DFT results

According to PBEsol+DMFT, cubic HfRh [Pm-3m] has an electronic heat capacity coefficient γ of 4.316 mJ/(mol K²). When HfRh (phase not stated) is measured, the Sommerfeld coefficient is 2.5 mJ/(mol K²) (annealed 2 h at 1300 C, low-temperature specific heat). At the PBEsol+DMFT level, tetragonal TaPd [P4/mmm] shows an electronic heat capacity coefficient γ of 3.536 mJ/(mol K²). According to PBEsol+DMFT, monoclinic Pd4AuIn [C2/m] has an electronic heat capacity coefficient γ of 4.680 mJ/(mol K²). According to PBEsol+DMFT, Ti3FeRh2 [P4/mmm] (on the lattice of Zr3FeRh2) has an electronic heat capacity coefficient γ of 36.930 mJ/(mol K²). According to PBEsol+DMFT, Ta2TiSi3C6 [P3m1] has an electronic heat capacity coefficient γ of 14.80 mJ/(mol K²). At the PBEsol+DMFT level, hexagonal FeCo4Mn [P6/mmm] shows an electronic heat capacity coefficient γ of 68.76 mJ/(mol K²). According to PBEsol+DMFT, the (10-10) hexagonal Mg3RhAl3Si2 surface [P-62m] (slab thickness = 11.6 Å) has an electronic heat capacity coefficient γ of 8.604 mJ/(mol K²). At the PBEsol+DMFT level, delta-Al3Ni2 [P-3m1] shows an electronic heat capacity coefficient γ of 3.360 mJ/(mol K²). According to PBEsol+DMFT, trigonal Ru2IrO6 [P-3m1] (ε_biax = +1.6% in the (0001) plane, all other strains zero) has an electronic heat capacity coefficient γ of 10.035 mJ/(mol K²). At the PBEsol+DMFT level, tetragonal CdSc2Ni [P4/mmm] shows an electronic heat capacity coefficient γ of 7.388 mJ/(mol K²). At the PBEsol+DMFT level, tetragonal CrFeCo2 [I-4m2] shows an electronic heat capacity coefficient γ of 25.756 mJ/(mol K²). At the PBEsol+DMFT level, rhombohedral Ti3O [R-3c] shows an electronic heat capacity coefficient γ of 5.512 mJ/(mol K²). At the PBEsol+DMFT level, Nb8Mo [I4/mmm] shows an electronic heat capacity coefficient γ of 30.573 mJ/(mol K²). At the PBEsol+DMFT level, orthorhombic NiAuIn [Imma] shows an electronic heat capacity coefficient γ of 3.915 mJ/(mol K²). According to PBEsol+DMFT, VPd2Au [P4/mmm] has an electronic heat capacity coefficient γ of 12.108 mJ/(mol K²). According to PBEsol+DMFT, HfTaVC2 [C2] has an electronic heat capacity coefficient γ of 3.965 mJ/(mol K²).